Simulation summary

## Rh6Zn5Si (space group No. 71)
DFT-r2SCAN results
N(E_F): 0.34 per eV per atom

## NaCuCrS3 (space group No. 11)
DFT-r2SCAN results
N(E_F): 0.32 per eV per atom

## CaLa5In6 (space group No. 65)
DFT-r2SCAN results
N(E_F): 0.52 per eV per atom

## Hf3Ru4Ge (space group No. 47)
DFT-r2SCAN results
N(E_F): 0.090 per eV per atom

## FrTlH (space group No. 166)
r2SCAN+rVV10 results
N(E_F): 0.063 per eV per atom

## Sc3GaTe2 (space group No. 12)
DFT-r2SCAN results
N(E_F): 0.21 per eV per atom

## PaVCo2H6 (space group No. 166)
DFT-r2SCAN results
N(E_F): 0.21 per eV per atom

## ScTaRuRh (space group F-43m)
DFT-r2SCAN results
N(E_F): 0.77 per eV per atom